Simulation summary

PBEsol run on In2GaBAs4 (space group Pmm2) finished: unit cell volume = 181.4 Å³, number of atoms in the cell = 8